Computed values

## bulk Janus 3R-MoSeS, H at an interstitial site
r²SCAN+rVV10 with HSE06 band edges results
zero-phonon line energy E_ZPL for capture of a hole by the defect with charge 0: 0.94 eV
reorganisation energy λ for hole capture by a centre of charge 0: 0.08 eV
luminescence band maximum for radiative capture of a hole by the defect with charge 0: 0.86 eV
PL FWHM (300 K, hole capture, initial charge 0): 0.15 eV